| Formula | Symmetry | Theory | Result |
|---|---|---|---|
| Sr₃AsClBr₂ | P4/mmm, No. 123 | PBEsol | bulk modulus B0 33 GPa |
| chromium germanide (Cr₇Ge) | I4/mmm, No. 139 | PET-OMat-S (machine-learned potential) | average volume per atom 12.0 Å3/atom |